Computed values

crystal	space group	theory	remark	energy difference ΔE with respect to the Pmma phase [meV per atom]
MoPd	Pm-3m	optB88-vdW	doubtful: it includes the strain energy of another functional's geometry	476.8
NbPt	Pm-3m	vdW-DF-cx	doubtful: it includes the strain energy of another functional's geometry	381.1